Calculated properties

crystal & space group & functional & result \\
\hline
aluminum ruthenium fluoride AlRuF₆ & R3̄, #148 & DFT (r2SCAN) & electron DOS effective mass 36 m_0; effective density of states in the conduction band at 300 K 5.4e+21 cm⁻³; separation between the lowest conduction band and the next one of the same spin 1.61 eV; absolute energy difference between the majority- and minority-spin conduction band edges 1.32 eV; hole effective mass 28 m_0; density-of-states mass md* for holes 25 m_0 \\
Ba3LaInW2O12 & R3m & DFT (r2SCAN) & electron DOS effective mass 9.5 m_0; effective density of states in the conduction band at 300 K 7.4e+20 cm⁻³; ΔE to next CB 0.00 eV; hole effective mass 3.8 m_0; density-of-states mass md* for holes 11 m_0; VB effective density of states at 300 K 8.7e+20 cm⁻³ \\
Cs₂PoI₆ & Fm3̄m, #225 & r2SCAN+rVV10 & electron DOS effective mass 0.76 m_0; effective density of states in the conduction band at 300 K 1.7e+19 cm⁻³; ΔE to next CB 1.23 eV; hole effective mass 1.2 m_0; density-of-states mass md* for holes 4.6 m_0; VB effective density of states at 300 K 2.5e+20 cm⁻³ \\
NaPr₂(SO₄)₂F₃ & C2/c, #15 & DFT (r2SCAN) & electron DOS effective mass 7.8 m_0; effective density of states in the conduction band at 300 K 5.5e+20 cm⁻³; ΔE to next CB 0.00 eV; hole effective mass 10 m_0; density-of-states mass md* for holes 11 m_0; VB effective density of states at 300 K 9.6e+20 cm⁻³ \\
ilmenite-type LiAsO₃ & R3̄, #148 & DFT (r2SCAN) & electron DOS effective mass 0.56 m_0; effective density of states in the conduction band at 300 K 1.1e+19 cm⁻³; ΔE to next CB 1.88 eV; hole effective mass 5.0 m_0; density-of-states mass md* for holes 15 m_0; VB effective density of states at 300 K 1.5e+21 cm⁻³ \\
aluminum selenide AlSe & P6̄m2, #187 & r2SCAN+rVV10 & electron DOS effective mass 2.1 m_0; effective density of states in the conduction band at 300 K 7.5e+19 cm⁻³; ΔE to next CB 0.03 eV; hole effective mass 0.55 m_0; density-of-states mass md* for holes 1.5 m_0; VB effective density of states at 300 K 4.6e+19 cm⁻³ \\
rubidium yttrium hafnium selenide Rb₃Y₃HfSe₈ & R3̄m, #166 & r2SCAN+rVV10 & electron DOS effective mass 0.65 m_0; effective density of states in the conduction band at 300 K 1.3e+19 cm⁻³; ΔE to next CB 0.21 eV; hole effective mass 0.72 m_0; density-of-states mass md* for holes 1.7 m_0; VB effective density of states at 300 K 5.5e+19 cm⁻³ \\
Rb₂NbI₅Br & I4mm, #107 & r2SCAN+rVV10 & electron DOS effective mass 1.8 m_0; effective density of states in the conduction band at 300 K 6.2e+19 cm⁻³; separation between the lowest conduction band and the next one of the same spin 0.06 eV; hole effective mass 11 m_0; density-of-states mass md* for holes 7.4 m_0; VB effective density of states at 300 K 5.1e+20 cm⁻³ \\
C8H10N6O2 & P21/c & r2SCAN+rVV10 & electron DOS effective mass 22 m_0; effective density of states in the conduction band at 300 K 2.6e+21 cm⁻³; ΔE to next CB 0.00 eV; hole effective mass 4.6 m_0; density-of-states mass md* for holes 7.2 m_0; VB effective density of states at 300 K 4.8e+20 cm⁻³ \\
radium yttrium fluoride RaY₂F₈ & C2/m, #12 & DFT (r2SCAN) & electron DOS effective mass 0.86 m_0; effective density of states in the conduction band at 300 K 2e+19 cm⁻³; ΔE to next CB 0.47 eV; hole effective mass 18 m_0; density-of-states mass md* for holes 12 m_0; VB effective density of states at 300 K 1.1e+21 cm⁻³ \\
C₆H₁₆F₄N₂Si & P2₁, #4 & r2SCAN+rVV10 & electron DOS effective mass 1.4 m_0; effective density of states in the conduction band at 300 K 4.3e+19 cm⁻³; ΔE to next CB 0.25 eV; hole effective mass 4.2 m_0; density-of-states mass md* for holes 4.3 m_0; VB effective density of states at 300 K 2.3e+20 cm⁻³ \\
K₂Cr(CO₃)(PO₄) & P2₁/m, #11 & r2SCAN+U & electron DOS effective mass 6.0 m_0; effective density of states in the conduction band at 300 K 3.7e+20 cm⁻³; separation between the lowest conduction band and the next one of the same spin 0.44 eV; hole effective mass 7.4 m_0; density-of-states mass md* for holes 7.2 m_0; VB effective density of states at 300 K 4.9e+20 cm⁻³ \\
RbAm(CO3)2 & C2/c & DFT (r2SCAN) & electron DOS effective mass 9.6 m_0; effective density of states in the conduction band at 300 K 7.5e+20 cm⁻³; separation between the lowest conduction band and the next one of the same spin 0.00 eV; absolute energy difference between the majority- and minority-spin conduction band edges 2.50 eV; hole effective mass 6.5 m_0; density-of-states mass md* for holes 5.1 m_0 \\
rubidium protactinium uranium sulfide Rb₂PaU₂S₆ & C2/m, #12 & r2SCAN+rVV10 & electron DOS effective mass 0.91 m_0; effective density of states in the conduction band at 300 K 2.2e+19 cm⁻³; separation between the lowest conduction band and the next one of the same spin 0.17 eV; absolute energy difference between the majority- and minority-spin conduction band edges 0.47 eV; hole effective mass 12 m_0; density-of-states mass md* for holes 10 m_0 \\
LiBa₂Al(CN₂)₄ & P2₁2₁2₁, #19 & DFT (r2SCAN) & electron DOS effective mass 2.8 m_0; effective density of states in the conduction band at 300 K 1.2e+20 cm⁻³; ΔE to next CB 0.00 eV; hole effective mass 3.4 m_0; density-of-states mass md* for holes 5.6 m_0; VB effective density of states at 300 K 3.3e+20 cm⁻³ \\
rubidium silver gold arsenide Rb₄AgAuAs₂ & C2/m, #12 & r2SCAN+rVV10 & electron DOS effective mass 0.48 m_0; effective density of states in the conduction band at 300 K 8.4e+18 cm⁻³; ΔE to next CB 0.26 eV; hole effective mass 3.0 m_0; density-of-states mass md* for holes 3.2 m_0; VB effective density of states at 300 K 1.4e+20 cm⁻³ \\
Hg₂P₃Cl & C2/c, #15 & DFT (r2SCAN) & electron DOS effective mass 0.58 m_0; effective density of states in the conduction band at 300 K 1.1e+19 cm⁻³; ΔE to next CB 0.77 eV; hole effective mass 0.62 m_0; density-of-states mass md* for holes 0.97 m_0; VB effective density of states at 300 K 2.4e+19 cm⁻³ \\
BeSe & P-3m1 & r2SCAN+rVV10 & electron DOS effective mass 1.8 m_0; effective density of states in the conduction band at 300 K 5.8e+19 cm⁻³; ΔE to next CB 1.28 eV; hole effective mass 0.90 m_0; density-of-states mass md* for holes 1.9 m_0; VB effective density of states at 300 K 6.7e+19 cm⁻³ \\
NaBa₄Ge₃S₁₀Cl & P6₃, #173 & r2SCAN+rVV10 & electron DOS effective mass 0.51 m_0; effective density of states in the conduction band at 300 K 9.1e+18 cm⁻³; ΔE to next CB 0.32 eV; hole effective mass 4.9 m_0; density-of-states mass md* for holes 4.9 m_0; VB effective density of states at 300 K 2.7e+20 cm⁻³ \\
calcium platinum fluoride CaPtF₆ & C2/m, #12 & DFT (r2SCAN) & electron DOS effective mass 8.8 m_0; effective density of states in the conduction band at 300 K 6.6e+20 cm⁻³; ΔE to next CB 0.00 eV; hole effective mass 8.7 m_0; density-of-states mass md* for holes 11 m_0; VB effective density of states at 300 K 9.1e+20 cm⁻³ \\
Ba₇Ti(BO₃)₆ & R3̄, #148 & DFT (r2SCAN) & electron DOS effective mass 22 m_0; effective density of states in the conduction band at 300 K 2.5e+21 cm⁻³; ΔE to next CB 0.02 eV; hole effective mass 7.2 m_0; density-of-states mass md* for holes 14 m_0; VB effective density of states at 300 K 1.3e+21 cm⁻³ \\
C₄H₁₂AlF₅N₁₀ & Fdd2, #43 & r2SCAN+rVV10 & electron DOS effective mass 8.1 m_0; effective density of states in the conduction band at 300 K 5.8e+20 cm⁻³; ΔE to next CB 0.00 eV; hole effective mass 8.1 m_0; density-of-states mass md* for holes 7.9 m_0; VB effective density of states at 300 K 5.6e+20 cm⁻³ \\
Na₂GeAs₂ & Ibam, #72 & r2SCAN+rVV10 & electron DOS effective mass 0.75 m_0; effective density of states in the conduction band at 300 K 1.6e+19 cm⁻³; ΔE to next CB 1.44 eV; hole effective mass 1.5 m_0; density-of-states mass md* for holes 2.4 m_0; VB effective density of states at 300 K 9.4e+19 cm⁻³ \\
strontium magnesium ruthenium oxide Sr₃MgRu₂O₉ & P2₁/c, #14 & DFT (r2SCAN) & electron DOS effective mass 5.5 m_0; effective density of states in the conduction band at 300 K 3.3e+20 cm⁻³; separation between the lowest conduction band and the next one of the same spin 0.00 eV; hole effective mass 4.2 m_0; density-of-states mass md* for holes 8.6 m_0; VB effective density of states at 300 K 6.4e+20 cm⁻³ \\